Simulation summary

We ran r2SCAN meta-GGA on TiVB4 [P6/mmm] and found that its unit cell volume (Z = 1) is 48.72 Å³.
We ran r2SCAN meta-GGA on Ti<sub>4</sub>CP<sub>2</sub> [Pbam, No. 55] and found that its unit cell volume (Z = 2) is 200.5 Å³.
We ran r2SCAN+rVV10 on Tl<sub>2</sub>Cu<sub>2</sub>HfTe<sub>4</sub> (thallium copper hafnium telluride) [C222, No. 21] and found that its cell volume (Z = 2) is 522.4 Å³ and its volume per atom is 29.02 Å³.
When BAlN<sub>2</sub> [P-4m2, No. 115] is calculated with DFT-LDA, the volume of the unit cell is 31.39 Å³ and the number of atoms in the cell is 4.
When Li<sub>3</sub>Fe<sub>5</sub>S<sub>8</sub> (lithium iron sulfide) [P-4, No. 81] is calculated with r2SCAN+rVV10, the volume of the conventional unit cell (Z = 1) is 306.2 Å³ and the volume per atom is 19.14 Å³.
We ran r2SCAN meta-GGA on CsNaMg2As2 [P4mm] and found that its unit cell volume is 175.1 Å³, its number of formula units Z is 1 and its volume per atom is 29.18 Å³.
When Co<sub>4</sub>Ga<sub>3</sub>Ge (cobalt gallium germanide) [P4/mmm, No. 123] is calculated with DFT (PBEsol), the volume of the unit cell is 92.59 Å³ and the number of formula units Z is 1.
When α-B<sub>6</sub>O is calculated with DFT (PBEsol), the unit-cell volume (hexagonal axes) is 306.3 Å³ and the number of atoms in the cell is 42.
We ran r2SCAN meta-GGA on Cd<sub>2</sub>HgZnTe<sub>4</sub> (cadmium mercury zinc telluride) [Cm, No. 8] and found that its unit-cell volume is 536.4 Å³ and its number of atoms in the cell is 16.
When the In-Bi compound In<sub>4</sub>Bi [C2/m, No. 12] is calculated with DFT (PBEsol), the unit cell volume (10 atoms) is 270.0 Å³ and the volume per atom is 27.00 Å³.
We ran GFN1-xTB (tight binding) on SnGeSi [P-3m1, No. 164] and found that its volume of the unit cell (6 atoms) is 156.0 Å³.
When LiCuTa2S4 [Pnnm] is calculated with r2SCAN+rVV10, the cell volume is 244.0 Å³, the number of atoms in the cell is 16 and the volume per atom is 15.25 Å³.
When Li<sub>2</sub>ZnSnSe<sub>4</sub> (lithium zinc tin selenide) [I-4, No. 82] is calculated with optB88-vdW, the unit cell volume (16 atoms) is 405.6 Å³.
We ran r2SCAN meta-GGA on Ba2Ta2O7 [Imma] and found that its volume of the conventional unit cell (44 atoms) is 652.1 Å³ and its volume per atom is 14.82 Å³.
We ran r2SCAN meta-GGA on La<sub>3</sub>PdGa<sub>5</sub>O<sub>14</sub> (lanthanum palladium gallium oxide) [P321, No. 150] and found that its cell volume V is 302.9 Å³ and its number of formula units Z is 1.
We ran r2SCAN+rVV10 on La<sub>5</sub>Te<sub>5</sub>S<sub>2</sub> [C2/m, No. 12] and found that its cell volume is 797.0 Å³, its number of formula units Z is 2 and its volume per atom is 33.21 Å³.
When B<sub>2</sub>NP [P-6m2, No. 187] is calculated with DFT-LDA, the unit cell volume is 46.94 Å³ and the number of atoms in the cell is 4.
When the Dy-Al compound Dy<sub>2</sub>Al [Pnma, No. 62] is calculated with r2SCAN meta-GGA, the volume of the unit cell (12 atoms) is 313.2 Å³.
We ran r2SCAN meta-GGA on Zn<sub>3</sub>Si<sub>2</sub>GeP<sub>6</sub> [C2, No. 5] and found that its conventional cell volume is 460.5 Å³ and its number of formula units Z is 2.
When ScCo<sub>2</sub>C (scandium cobalt carbide) [P6<sub>2</sub>22, No. 180] is calculated with r2SCAN meta-GGA, the cell volume V is 135.2 Å³ and the number of formula units Z is 3.
When the Y-Al compound Y<sub>3</sub>Al<sub>2</sub> [P4<sub>2</sub>/mnm, No. 136] is calculated with r2SCAN meta-GGA, the unit cell volume is 521.2 Å³ and the number of atoms in the cell is 20.
When Zr<sub>2</sub>PtSi<sub>2</sub> (zirconium platinum silicide) [Immm, No. 71] is calculated with BEEF-vdW, the unit cell volume is 171.1 Å³, the number of atoms in the cell is 10 and the volume per atom is 17.11 Å³.
When NbI<sub>5</sub> (niobium iodide) [P-1, No. 2] is calculated with r2SCAN meta-GGA, the unit cell volume (12 atoms) is 502.1 Å³.
We ran PET-OMat-S (machine-learned potential) on Co<sub>2</sub>NiPt<sub>3</sub>Si<sub>6</sub> (cobalt nickel platinum silicide) [Pm, No. 6] and found that its volume of the conventional unit cell (12 atoms) is 157.6 Å³.